1. AgZnInSe3 (silver zinc indium selenide) (space group #8), Sm replacing Ag: r2SCAN+rVV10 with HSE06 band edges (remark: further charges may be stable; 4f levels left out) (2+/+) defect level above the top of the valence band 0.89 eV, (2+/+) defect level below the bottom of the conduction band 0.06 eV, (+/0) defect level above the top of the valence band 0.94 eV, (+/0) defect level below the bottom of the conduction band 0.01 eV
2. m-ZrO2, Ti_Zr–F_i pair: DFT-r2SCAN (remark: the host may rearrange around Ti_Zr–F_i(0); Ti_Zr–F_i can rearrange into a lower defect) (0/-) defect level above the top of the valence band 0.69 eV